{"formula": "Ag₃Pd", "sg": "#187", "xc": "r2SCAN+rVV10", "unit-cell volume [Å³]": 65.62, "number of formula units Z": 1}
{"formula": "CaPdH4", "sg": "Immm", "xc": "DFT (r2SCAN)", "unit-cell volume [Å³]": 129.0, "number of formula units Z": 2}
{"formula": "Y₆CN₂", "sg": "#12", "xc": "r2SCAN+rVV10", "unit-cell volume [Å³]": 389.3, "number of formula units Z": 2, "volume per atom [Å³]": 21.63}
{"formula": "W₇Ta", "sg": "#71", "xc": "DFT (PBEsol)", "unit-cell volume [Å³]": 254.3, "number of atoms in the cell": 16}
{"formula": "GaIn₄PSb₄", "sg": "#44", "xc": "DFT-LDA", "unit-cell volume (20 atoms) [Å³]": 618.1}
{"formula": "Pt2Mo-type Ni₂Mo", "xc": "DFT-LDA", "unit-cell volume [Å³]": 69.27, "number of atoms in the cell": 6}
{"formula": "TiWO₄", "sg": "#51", "xc": "DFT (PBEsol)", "unit-cell volume (12 atoms) [Å³]": 134.8}
{"formula": "PdFe₇", "sg": "#65", "xc": "EAM (force field)", "unit-cell volume [Å³]": 193.8, "number of formula units Z": 2}
{"formula": "Sb3AlN3P", "sg": "P3m1", "xc": "hybrid DFT (HSE06)", "unit-cell volume (8 atoms) [Å³]": 149.6}
{"formula": "Zn₃MgO₄", "sg": "#215", "xc": "MACE-MPA-0 (machine-learned potential)", "unit-cell volume [Å³]": 98.75, "number of atoms in the cell": 8}
{"formula": "BiO2", "sg": "C2/c", "xc": "hybrid DFT (HSE06)", "unit-cell volume [Å³]": 349.0, "number of atoms in the cell": 24}
{"formula": "GaLuH₄F₂", "sg": "#139", "xc": "DFT (r2SCAN)", "unit-cell volume (16 atoms) [Å³]": 230.5, "volume per atom [Å³]": 14.40}